DFT results

According to optB88-vdW, CaCl4Ge (space group P4/nmm, #129) has a conventional cell volume (12 atoms) of 293.6 Å³.
At the MACE-MPA-0 (machine-learned potential) level, AuMgY2 (space group P4/mmm, #123) shows a conventional cell volume (Z = 1) of 101.4 Å³.
According to GGA-PBEsol, ordered Mg0.5Zn0.5Se0.25S0.75 (space group C2, #5) has a conventional cell volume (16 atoms) of 346.2 Å³ and a volume per atom of 21.64 Å³.
According to r²SCAN, Hf2Ni2PbBi (space group I-42d) has a conventional cell volume of 472.1 Å³, a number of atoms in the cell of 24 and a volume per atom of 19.67 Å³.
According to HSE, F4H2KTl (space group I422, #97) has a conventional cell volume (Z = 2) of 242.1 Å³ and a volume per atom of 15.13 Å³.
According to r2SCAN+U, Cr2Ti3Sn(PO4)6 (space group P1) has a conventional cell volume (Z = 1) of 453.6 Å³.
According to GGA-PBE, O6ScSr2Ta (space group Amm2, #38) has a conventional cell volume (Z = 2) of 273.8 Å³.
At the GGA-PBE level, BaPdTe (space group F-43m) shows a conventional cell volume (Z = 4) of 368.0 Å³ and a volume per atom of 30.67 Å³.
At the r²SCAN level, Li2GeF6 (space group R3) shows a conventional cell volume (hexagonal axes, 27 atoms) of 284.0 Å³.
At the r²SCAN level, F5HgSr (space group C2/c, #15) shows a conventional cell volume (28 atoms) of 528.6 Å³.
At the r²SCAN level, AgKPd2 (space group R-3m, #166) shows a conventional cell volume (hexagonal axes) of 727.9 Å³ and a number of formula units Z of 9.
According to mBEEF, FeHfZn4 (space group F-43m, #216) has a conventional cell volume (24 atoms) of 329.7 Å³.